{"formula": "ScV2O4", "sg": "R3m", "xc": "r2SCAN meta-GGA", "unit cell volume (hexagonal axes) [Å³]": 945.8, "number of formula units Z": 12, "volume per atom [Å³]": 11.26}
{"formula": "intermetallic Y5Rh2In4", "sg": "Pbam", "xc": "r2SCAN meta-GGA", "unit cell volume (22 atoms) [Å³]": 528.7, "volume per atom [Å³]": 24.03}
{"formula": "sodium iridium selenide NaIrSe2", "sg": "P-3m1", "xc": "GAM", "unit cell volume (4 atoms) [Å³]": 86.81, "volume per atom [Å³]": 21.70}
{"formula": "lanthanum tantalum oxide LaTa3O9", "sg": "Pnma", "xc": "HSE06 hybrid DFT", "unit cell volume [Å³]": 632.3, "number of formula units Z": 4}
{"formula": "MgZr3", "sg": "I4/mmm", "xc": "r²SCAN+D3(BJ)", "unit cell volume [Å³]": 176.4, "number of atoms in the cell": 8}
{"formula": "intermetallic TbMgNi4", "sg": "F-43m", "xc": "r2SCAN meta-GGA", "unit cell volume (24 atoms) [Å³]": 333.4, "volume per atom [Å³]": 13.89}
{"formula": "CoScZrO5", "sg": "P-1", "xc": "r²SCAN+U", "unit cell volume [Å³]": 341.8, "number of formula units Z": 4, "volume per atom [Å³]": 10.68}
{"formula": "Cs6SI2Br2", "sg": "C2/m", "xc": "r²SCAN+rVV10", "unit cell volume (22 atoms) [Å³]": 1217, "volume per atom [Å³]": 55.34}
{"formula": "titanium oxide TiO2", "sg": "Pnma", "xc": "r2SCAN meta-GGA", "unit cell volume [Å³]": 196.8, "number of formula units Z": 4}
{"formula": "silver gold strontium oxide AgAuSrO2", "sg": "C2/c", "xc": "r2SCAN meta-GGA", "unit cell volume (Z = 4) [Å³]": 353.4}
{"formula": "beryllium nickel selenide Be26NiSe27", "sg": "F-43m", "xc": "r2SCAN meta-GGA", "unit cell volume (216 atoms) [Å³]": 3752, "volume per atom [Å³]": 17.37}
{"formula": "K3NaTeSeO6", "sg": "P3", "xc": "SevenNet-l3i5 (machine-learned potential)", "unit cell volume (Z = 1) [Å³]": 225.8}
{"formula": "HInO2", "sg": "Pmn21", "xc": "DFT-LDA", "unit cell volume (8 atoms) [Å³]": 76.84, "volume per atom [Å³]": 9.605}
{"formula": "FeB-type ZrSi", "xc": "PET-OMat-S (machine-learned potential)", "unit cell volume [Å³]": 141.8, "number of atoms in the cell": 8}
{"formula": "YRe2SiC", "sg": "Cmcm", "xc": "GGA-PBE", "unit cell volume [Å³]": 311.9, "number of formula units Z": 4, "volume per atom [Å³]": 15.60}
{"formula": "hafnium niobium copper silicide HfNbCu2Si4", "sg": "P4mm", "xc": "r2SCAN meta-GGA", "unit cell volume (8 atoms) [Å³]": 116.0, "volume per atom [Å³]": 14.50}
{"formula": "gallium aluminum oxide GaAlO3", "sg": "Pmn21", "xc": "GGA-PBEsol", "unit cell volume (Z = 2) [Å³]": 141.2}
{"formula": "calcium cadmium phosphide CaCd2P2", "sg": "P-3m1", "xc": "PBEsol+D3(BJ)", "unit cell volume [Å³]": 104.7, "number of atoms in the cell": 5}
{"formula": "RbKO", "sg": "P4/nmm", "xc": "r2SCAN meta-GGA", "unit cell volume [Å³]": 133.1, "number of formula units Z": 2, "volume per atom [Å³]": 22.18}
{"formula": "Ba2SrTiMoO8", "sg": "R3m", "xc": "GGA-PBEsol", "unit cell volume (hexagonal axes, 39 atoms) [Å³]": 629.2}
{"formula": "Ba2SnOS3", "sg": "Immm", "xc": "optB88-vdW", "unit cell volume (14 atoms) [Å³]": 352.0}
{"formula": "lanthanum magnesium hydride LaMg2H7", "sg": "P41212", "xc": "r2SCAN meta-GGA", "unit cell volume (40 atoms) [Å³]": 382.8}
{"formula": "Cd2AsCl", "sg": "R3m", "xc": "r2SCAN meta-GGA", "unit cell volume (hexagonal axes, Z = 3) [Å³]": 355.1}
{"formula": "titanium hafnium niobium oxide TiHf2NbO8", "sg": "Cmm2", "xc": "MACE-MPA-0 (machine-learned potential)", "unit cell volume [Å³]": 292.7, "number of atoms in the cell": 24}
{"formula": "AuAlBrI3", "sg": "P1", "xc": "PET-OMat-S+D3(BJ) (machine-learned potential)", "unit cell volume (6 atoms) [Å³]": 217.6}
{"formula": "intermetallic Ba3Ca2Bi3", "sg": "P63/mcm", "xc": "r²SCAN+rVV10", "unit cell volume [Å³]": 622.1, "number of formula units Z": 2}
{"formula": "CoGeSTe", "sg": "Cm", "xc": "HSE06 hybrid DFT", "unit cell volume [Å³]": 314.2, "number of formula units Z": 4, "volume per atom [Å³]": 19.64}
{"formula": "In15ReSe16S8", "sg": "P1", "xc": "r²SCANh", "unit cell volume (40 atoms) [Å³]": 1351, "volume per atom [Å³]": 33.78}
{"formula": "C15 ZrV2", "sg": "Fd-3m", "xc": "PET-OMAD-S (machine-learned potential)", "unit cell volume [Å³]": 381.6, "number of formula units Z": 8}
{"formula": "barium yttrium cobalt oxide BaYCo2O5", "sg": "P4mm", "xc": "r²SCAN+U", "unit cell volume (18 atoms) [Å³]": 228.6}
{"formula": "Y2C3N6", "sg": "C2/m", "xc": "PET-OMat-S (machine-learned potential)", "unit cell volume [Å³]": 285.7, "number of atoms in the cell": 22}
{"formula": "B1 CdSe", "xc": "PET-MAD-S 1.6 (machine-learned potential)", "unit cell volume [Å³]": 183.4, "number of formula units Z": 4}